First-principles data

Q: What does r2SCAN give for Pd1 S6 Ti3 (No. 148)?
A: The occupation n_4d per Pd atom is 9.0, the band center ε_4d − EF of occupied Pd states is -3.00 eV, the occupation n_3d per Ti atom is 2.7, the band center ε_3d − EF of occupied Ti states is -3.39 eV, the occupation n_3p per S atom is 4.6 and the band center ε_3p − EF of occupied S states is -3.86 eV.

Task: estimate the r2SCAN result for Ba3 O7 Ta2 (No. 139).
Answer: light transmittance τv of a 10 nm layer 93 %, width of the energy range where the principal components of Re ε differ in sign 0.21 eV and ⟨ε2^inter⟩ (800–2500 nm) 7.7

Task: estimate the r2SCAN result for Ca2CuF6 (Cmce) (at 300 K).
Answer: frequency ω at which the normalized cumulative κL of 100 nm grains reaches 50% 78 cm^-1 and frequency ω at which the normalized cumulative κL of 100 nm grains reaches 90% 250 cm^-1

Q: What does r2SCAN+rVV10 give for Si1 Ti1 Y1 (No. 129)?
A: The calculated bandgap is 0.00 eV.

Q: What does HSE06 give for NbSe4 (P-1)?
A: The calculated direct band gap is 1.15 eV.

Task: estimate the r2SCAN result for Co6 Fe5 Rh1 (No. 65).
Answer: ωp 5.08 eV, RMS Fermi velocity 4.71 ×10⁵ m/s, electrical resistivity times electron MFP 12.3 ×10⁻¹⁶ Ω m², lowest plasma frequency ωp 4.37 eV, largest principal plasma frequency 5.70 eV and ρ × λ (best axis) 9.82 ×10⁻¹⁶ Ω m²

Task: estimate the r2SCAN result for Fe4PdPt5 (P4/mmm).
Answer: Fe 3d PDOS at EF (states/eV/Fe atom) 0.79, Pd 4d PDOS at EF (states/eV/Pd atom) 0.62 and Pt 5d PDOS at EF (states/eV/Pt atom) 0.31

Q: What does r2SCAN+rVV10 give for Cl4 Hg1 Mg1 (No. 12)?
A: The distance between the nearest magnesium and chlorine atoms is 2.52 angstrom and the distance between the nearest mercury and chlorine atoms is 2.65 angstrom.

Task: estimate the r2SCAN result for Ca1 Ge1 Mn1 (No. 129).
Answer: enthalpy of formation -0.62 eV atom⁻¹

Q: What does r2SCAN give for VNi2Ga on top of Cd2SeTe(001)?
A: The interface energy is 0.88 J/m^2.

Task: estimate the r2SCAN result for Ca1 In2 Mg1 (No. 225).
Answer: occupation n_5s per In atom 1.6, band center ε_5s − EF of occupied In states -5.39 eV, occupation n_5p per In atom 2.7 and band center ε_5p − EF of occupied In states -2.36 eV

Q: What does r2SCAN give for Cu10 La12 O31 (No. 5)?
A: The volume per atom is 14.3 Å3/atom.